compound & functional & interface separation energy [J m⁻²] & shortest nearest-neighbour distance across the interface [angstrom] & interface dipole barrier [eV] \\
\hline
tetragonal CuAlS$_2$ (110) on monoclinic HfS$_3$ (001) & r²SCAN+rVV10 & 0.28 & 2.34 & 0.77 \\